DFT results

Q: What does PET-OMAD-S+D3(BJ) (machine-learned potential) give for tetragonal lanthanum oxybromide (LaOBr) in P4/nmm, no. 129 (remark: doubtful: it relaxed to a cell whose proportions differ from the given one's by over 8%)?
A: The volume of the conventional unit cell (Z = 2) is 122.6 Å³ and the volume per atom is 20.43 Å³.

Task: estimate the PET-MAD-S 1.6 (machine-learned potential) result for Zr2GaSb3 in P-4m2.
Answer: volume of the conventional unit cell (Z = 1) 136.2 Å³

Task: estimate the HSE06 hybrid DFT result for KSc2NbO6 in R3.
Answer: volume of the conventional unit cell (hexagonal axes) 384.9 Å³ and number of formula units Z 3

Q: What does r²SCAN+U give for cubic Cu6DyKO8 in Pm-3, no. 200?
A: The volume of the conventional unit cell is 177.1 Å³, the number of formula units Z is 1 and the volume per atom is 11.07 Å³.

Q: What does PET-OMat-S (machine-learned potential) give for rhombohedral CHfNbSi in R3m, no. 160?
A: The volume of the conventional unit cell (hexagonal axes, Z = 3) is 179.8 Å³.

Task: estimate the r²SCAN+rVV10 result for cubic Cd6Hg26PbSe32 in P-43m, no. 215.
Answer: volume of the conventional unit cell (65 atoms) 1900 Å³ and volume per atom 29.23 Å³

Task: estimate the PBE0 result for ZnSc2S4 in Fd-3m.
Answer: volume of the conventional unit cell 1159 Å³ and number of atoms in the cell 56

Q: What does DFT (PBEsol) give for LuAlH6 in R-3m?
A: The volume of the conventional unit cell (hexagonal axes) is 187.1 Å³, the number of atoms in the cell is 24 and the volume per atom is 7.797 Å³.

Task: estimate the EAM (force field) result for cubic MgPdPt6 in Fm-3m, no. 225.
Answer: volume of the conventional unit cell (Z = 4) 487.2 Å³

Q: What does r2SCAN meta-GGA give for Ga4AlAs2P3 in Imm2?
A: The volume of the conventional unit cell (20 atoms) is 425.1 Å³.

Task: estimate the r2SCAN meta-GGA result for B3 aluminum phosphide.
Answer: volume of the conventional unit cell (Z = 4) 164.2 Å³

Q: What does HSE06+D3 give for tetragonal CdHg4Se5 in I-4m2, no. 119?
A: The volume of the conventional unit cell (20 atoms) is 561.4 Å³.

Q: What does BEEF-vdW give for tetragonal PbSe2Sn in P4/mmm, no. 123?
A: The volume of the conventional unit cell is 119.7 Å³, the number of atoms in the cell is 4 and the volume per atom is 29.92 Å³.

Q: What does DFT (PBEsol) give for HfMo3W2N6 in P3m1?
A: The volume of the conventional unit cell (12 atoms) is 121.5 Å³ and the volume per atom is 10.12 Å³.

Q: What does DFT (PBEsol) give for trigonal Co4Cu5Ni in P3m1, no. 156?
A: The volume of the conventional unit cell is 108.6 Å³ and the number of atoms in the cell is 10.

Task: estimate the DFT (PBEsol) result for Y3AlN4 in Cmmm.
Answer: volume of the conventional unit cell 208.1 Å³ and number of atoms in the cell 16

Q: What does EAM (force field) give for Mg3PdNi8 in P-4m2?
A: The volume of the conventional unit cell (Z = 1) is 170.4 Å³ and the volume per atom is 14.20 Å³.

Q: What does r2SCAN meta-GGA give for HfZrZnN in Cmcm?
A: The volume of the conventional unit cell is 244.8 Å³ and the number of atoms in the cell is 16.

Task: estimate the r2SCAN meta-GGA result for Ti4B2O11 in P2/c.
Answer: volume of the conventional unit cell 344.8 Å³ and number of atoms in the cell 34

Task: estimate the optB88-vdW result for NbMoRuC in P-6m2.
Answer: volume of the conventional unit cell (Z = 2) 108.3 Å³

Task: estimate the DFT (PBEsol) result for YInGa2O6 in R3.
Answer: volume of the conventional unit cell (hexagonal axes) 336.7 Å³ and number of atoms in the cell 30

Q: What does GFN1-xTB (tight binding) give for triclinic AlBGa3InP6 in P1, no. 1?
A: The volume of the conventional unit cell (12 atoms) is 248.2 Å³.

Q: What does r²SCAN+rVV10 give for monoclinic AgAuCl2I2 in C2/c, no. 15?
A: The volume of the conventional unit cell is 708.2 Å³ and the number of formula units Z is 4.

Q: What does HSE12 give for monoclinic CdSe3Zn2 in Cc, no. 9?
A: The volume of the conventional unit cell is 595.8 Å³, the number of atoms in the cell is 24 and the volume per atom is 24.83 Å³.